1. Al1 As2 O7 Rb1 in P-1: r2SCAN bulk modulus 61 GPa
2. NaCl-type TbP: r2SCAN + SOC (remark: The undoped crystal's own electrons and holes change the coefficient by 10 μV/K or more up to 10²⁰ per cm³ at 300 K, up to 10²¹ at 600 K and up to 10²¹ at 900 K, and the second set's often at heavier doping and lower temperature too. Those values, of which some even have their sign reversed, hang on the overlap, and on giving electrons and holes the same relaxation time. r2SCAN can close a real gap. In the DFT code and without spin-orbit coupling, HSE06 gives these bands no gap) undoped Seebeck coefficient with scattering by density of states (300 K) -5 μV/K, undoped Seebeck coefficient with scattering by density of states (600 K) -10 μV/K, undoped Seebeck coefficient with scattering by density of states (900 K) -15 μV/K
3. B2 Ni1 W1 in Pmma: r2SCAN, with independent particles film's extinction coefficient k at 193 nm 2.09, film's refractive index n at 193 nm 2.20, thickness for an optical density of 3 at 193 nm 50 nm
4. Fe2 Ge2 Y1 in I4/mmm, (001) face, top layer a half layer of Y, then Ge: r2SCAN outer atoms move out from slab middle (Y) -0.35 Å
5. Eu1 Mo1 O6 Sr2 in P2_1/c: r2SCAN bulk over shear modulus 2.26, longitudinal sound speed 5.83 km/s, transverse sound speed 3.08 km/s, mean sound speed 3.44 km/s, Debye temperature 421 K, minimum lattice thermal conductivity 1.1 W/(m K)
6. S5 Se1 V3 in P3m1: optB86b-vdW+SOC density of states within about 0.2 eV of the Fermi level 0.551 states/eV per atom, largest spin moment on one atom 0.744 μB, largest orbital moment on one atom, in size 0.011 μB
7. Si1 Ti2 in I4/mcm: r2SCAN resistivity times mean free path, ρλ (along c) 12.42 10⁻¹⁶ Ω m², energy relative to the P-62m structure -1.70 meV/atom
8. Cl1 Gd1 H2 O2 in Pnma: r2SCAN+rVV10 Curie Weiss temperature -3.5 K
9. Gd1 I1 S1 in Pmmn: r2SCAN+rVV10 energy above hull 14 meV/atom, cohesive energy 4.97 eV/atom, density 5.02 g/cm³, formation energy with spin-orbit coupling -2.022 eV/atom; vs experiment: Gd1 I1 S1 (hexagonal, P-6): density = 4.98 g/cm³ (X-ray density)
10. Zn2MoO4(TeO3) in P21, interstitial H, in the growth that favours it most: r2SCAN with HSE06 band edges formation energy with Fermi level at valence band top (charge +1) -2.25 eV, formation energy with Fermi level at valence band top (charge 0) 1.23 eV, formation energy with Fermi level at valence band top (charge -1) 5.44 eV
11. Hf1 O4 Zr1 in Pc, Y_Hf-Ga_Hf complex, alloy in an ordered configuration: HSE06 binding energy (positive if they attract) (Fermi level at mid-gap) -0.06 eV
12. distorted inverse spinel LiCuVO4: r2SCAN shifted to the HSE06 gap refractive index at 589 nm (along a) 2.26, refractive index at 589 nm (along b) 2.19, refractive index at 589 nm (along c) 2.07